formula  space group  method  DOS within ~0.2 eV of EF [states/eV per atom]  average band velocity magnitude at EF [10⁵ m/s]
Sc₂SiO  R3̄m  LAK  0.480  4.387